First-principles data

compound  symmetry  theory  result
monoclinic LaYNb$_2$O$_8$  C2  DFT (PBE)  cell volume 324.3 Å³; number of formula units Z 2; volume per atom 13.51 Å³
LiBiCr2O8  R3  r2SCAN+rVV10  cell volume (hexagonal axes, Z = 3) 544.3 Å³; volume per atom 15.12 Å³
AlAuRb2As2  P4_2/m  r2SCAN meta-GGA  cell volume (Z = 2) 367.1 Å³
tetragonal SrMg$_6$Si$_2$  P4/mmm  r2SCAN meta-GGA  cell volume (9 atoms) 203.5 Å³; volume per atom 22.61 Å³